Ti2Pt6B (space group Fm-3m, No. 225) by DFT (r2SCAN) -> conventional cell volume (36 atoms) 530.9 Å³
alpha-NaAlO2 by PBE+D3 -> cell volume V (hexagonal axes) 113.6 Å³, number of atoms in the cell 12, volume per atom 9.464 Å³
Sn2GeSe3 (space group P3m1) by DFT (r2SCAN) -> volume of the conventional unit cell (Z = 1) 159.0 Å³
hexagonal-diamond Ge by GFN1-xTB (tight binding) -> unit-cell volume 97.39 Å³, number of atoms in the cell 4
Co2UN2 (space group Cmcm, No. 63) by DFT (r2SCAN) -> unit cell volume 500.8 Å³, number of atoms in the cell 40
Tl3Bi3PaTe8 (space group R-3m, No. 166) by r²SCAN+rVV10 -> unit-cell volume (hexagonal axes) 1648 Å³, number of atoms in the cell 45, volume per atom 36.62 Å³
SrAuBi (space group F-43m, No. 216) by SevenNet-l3i5 (machine-learned potential) -> cell volume V (Z = 4) 371.0 Å³
Ga2GeTe (space group I-42d, No. 122) by DFT (r2SCAN) -> volume of the unit cell (Z = 4) 424.3 Å³
Sc2CuAgO4 (space group P-6m2, No. 187) by DFT (r2SCAN) -> cell volume 106.8 Å³, number of formula units Z 1, volume per atom 13.35 Å³
Mn2Fe (space group C2/c, No. 15) by DFT (r2SCAN) -> cell volume V (Z = 4) 122.5 Å³
Ag2O (space group P42/mnm) by DFT (r2SCAN) -> unit cell volume (6 atoms) 94.68 Å³, volume per atom 15.78 Å³
Cd2SCl2 (space group P-3m1) by r²SCAN+rVV10 -> unit-cell volume (5 atoms) 113.7 Å³